rhombohedral Co2NiPt2 (R3m) by PET-OMat-S (machine-learned potential) => unit cell volume (hexagonal axes, 15 atoms) 196.1 Å³
tetragonal SrAu2Al2 (P4/nmm) by HSE06 hybrid DFT => cell volume V 213.9 Å³, number of atoms in the cell 10
Sc8RuSi7O28 (Cm) by r2SCAN0 => unit-cell volume 1016 Å³, number of formula units Z 2
cubic platinum (Fm-3m) by DFT (PBE) => conventional cell volume 62.73 Å³, number of atoms in the cell 4
α-CsCl (Pm-3m) by PET-MAD-S 1.6 (machine-learned potential) => cell volume V (Z = 1) 70.92 Å³
cubic Ti3SnO (Pm-3m) by r2SCAN meta-GGA => cell volume V (Z = 1) 74.45 Å³, volume per atom 14.89 Å³
tetragonal CaNi2Ge2 (I4/mmm) by r2SCAN meta-GGA => unit cell volume 163.6 Å³, number of formula units Z 2
Tb2TiN2S2 (I4/mmm) by r2SCAN meta-GGA => unit cell volume 221.9 Å³, number of atoms in the cell 14
triclinic Ca2Co3Fe2O10 (P1) by PBE+U => unit cell volume (17 atoms) 198.6 Å³, volume per atom 11.68 Å³
monoclinic Pd4Au (C2/m) by DFT (PBEsol) (remark: doubtful: it relaxed to a cell whose proportions differ from the given one's by over 8%) => unit cell volume 150.5 Å³, number of atoms in the cell 10
BaSrCa4P2Sb2 (I4mm) by MS2 => unit cell volume (20 atoms) 727.5 Å³
cubic potassium metatantalate by DFT (PBE) => cell volume (5 atoms) 64.17 Å³
tetragonal MnAgAu4 (P4/mmm) by r2SCAN meta-GGA => cell volume (Z = 1) 103.4 Å³, volume per atom 17.24 Å³
rhombohedral Pd3S2 (R32) by DFT-LDA => unit cell volume (hexagonal axes, 15 atoms) 243.6 Å³
VMoSi2 (Pmm2) by PET-OMAD-S (machine-learned potential) => cell volume V (4 atoms) 54.57 Å³
NbRu3 (P63/mmc) by r2SCAN meta-GGA => volume of the conventional unit cell (8 atoms) 116.2 Å³